{"formula": "rhombohedral MgGeO3", "sg": "R32, #155", "xc": "r²SCAN", "energy of formation [eV/atom]": -2.28, "lab value": "MgGeO3 (phase not stated): formation enthalpy -2.5046 eV/atom (298 K)"}
{"formula": "RbAg", "sg": "Pm-3m", "xc": "r²SCAN", "energy of formation [eV/atom]": 0.15}
{"formula": "Sc4Hf6Ni9", "sg": "P4/m", "case": "no spin", "xc": "r²SCAN", "energy of formation [eV/atom]": -0.36}
{"formula": "cubic ordered Na0.5Li0.5Hg", "sg": "Fm-3m, #225", "xc": "r²SCAN", "energy of formation [eV/atom]": -0.28}
{"formula": "orthorhombic LaCaCsTe3", "sg": "Cmcm, #63", "xc": "GGA-PBE", "energy of formation [eV/atom]": -1.42}
{"formula": "cubic AuZn2Ge", "sg": "F-43m, #216", "xc": "PBEsol+D3(BJ)", "remark": "doubtful: it includes the strain energy of another functional's geometry", "energy of formation [eV/atom]": 0.13}
{"formula": "cubic Pb3CuLa", "sg": "Pm-3m, #221", "xc": "r²SCAN", "energy of formation [eV/atom]": -0.10}
{"formula": "hexagonal CdS", "xc": "PET-OMAD-S (machine-learned potential)", "energy of formation [eV/atom]": -0.63, "lab value": "formation enthalpy -162 kJ/mol (α (hexagonal), 298 K)"}